FeO(OH) (#160) | r²SCAN+U+rVV10 | magnetisation with spins free to turn: 0.00 T | net moment per magnetic atom with spins free to turn: 0.00 μB
Sr8Ti5Re3O24 (Pm-3m) | r²SCAN+U | magnetisation with spins free to turn: 0.00 T | lead of the lowest order, collinear or not, over parallel spins: 168 meV per magnetic atom